Simulation summary

Al3BN4 (P-43m, cubic), biaxially strained by -0.5% in the (110) plane by HSE06+BSE => refractive index at 589 nm including excitonic effects 2.218
KSrRhH6 (F-43m), +1% biaxial strain in the (110) plane by HSE06+BSE => refractive index at 589 nm including excitonic effects 2.119